Sr4In2Ga (R-3m)
functional: r²SCAN
mean net atomic charge of Sr from Bader analysis: 1.25 e
mean net atomic charge of In from Bader analysis: -1.94 e
mean net atomic charge of Ga from Bader analysis: -1.12 e

nickel(111)/rutile-structured silica(100) interface
functional: r2SCAN+rVV10
equilibrium interface separation d_eq: 1.92 angstrom